DFT (r2SCAN) run on La5Ni2Au in I4/mcm, #140 finished: states at Fermi level with spin-orbit coupling = 0.91 per eV per atom
r2SCAN+rVV10 run on cubic SrF2(110) on top of double perovskite Ca3WO6(10-1) finished: work of separation = 1.13 J/m², shortest distance across = 2.21 Å, interface dipole = -1.90 eV
DFT (r2SCAN) run on Zn2GaPN4 in I-4, #82 finished: vibrational free energy (50 K) = 86 meV/atom, vibrational free energy (100 K) = 85 meV/atom, vibrational free energy (200 K) = 78 meV/atom, vibrational free energy (298 K) = 65 meV/atom, vibrational free energy (600 K) = -6 meV/atom, vibrational free energy (1000 K) = -153 meV/atom
r2SCAN+rVV10 run on RbSCl3 in P-1, #2 finished: energy above hull = 110 meV/atom, cohesive energy = 2.61 eV/atom, density = 2.55 g/cm³
hybrid DFT (HSE06) run on InGaPSb in P3m1, #156 finished: volume = 27 Å³/atom
DFT (r2SCAN) run on ε-Fe3N (remark: without LO-TO splitting) finished: highest zone-center phonon = 568 cm-1
DFT (r2SCAN) run on MnZr2N3 in Immm, #71 finished: reflectance (450 nm) = 36 %, reflectance (550 nm) = 42 %, reflectance (633 nm) = 40 %, reflectance (650 nm) = 38 %
DFT (r2SCAN) run on YTiIr2Ga in I-4m2, #119 finished: elastic constant (C11) = 172 GPa, elastic constant (C12) = 140 GPa, elastic constant (C13) = 139 GPa, elastic constant (C33) = 249 GPa, elastic constant (C44) = 17.0 GPa, elastic constant (C66) = 58.2 GPa
r2SCAN+U run on CoGe2F6 in C2/c finished: hole mass (at 4° from a) = 5.3 m_e, hole mass (at 4° from the normal to the ab plane) = 8.8 m_e, hole mass (along b) = 12 m_e
DFT (r2SCAN) run on Hf2Pt2GaSb in I-42d, #122 finished: quadrupole coupling size (Ga) = 3.26 MHz, highest NQR line (Ga) = 1.63 MHz, field gradient Vzz (Sb) = 1.63 ×10²¹ V/m², field gradient's asymmetry (Sb) = 0.00, quadrupole coupling size (Sb) = 21.4 MHz, highest NQR line (Sb) = 6.42 MHz
DFT (r2SCAN) run on Pd2ScF8 in C2/m, #12 (remark: metallic, and in good metals electrons carry most of the heat) finished: bulk over shear modulus = 2.23, longitudinal sound speed = 4.11 km/s, transverse sound speed = 2.18 km/s, mean sound speed = 2.43 km/s, Debye temperature = 305 K, minimum lattice thermal conductivity = 0.83 W/(m K)
DFT (r2SCAN) run on LaCuAu4Al2 in R-3m, #166 (remark: metallic, and in good metals electrons carry most of the heat) finished: bulk over shear modulus = 3.01, longitudinal sound speed = 3.73 km/s, transverse sound speed = 1.79 km/s, mean sound speed = 2.01 km/s, Debye temperature = 225 K, minimum lattice thermal conductivity = 0.57 W/(m K)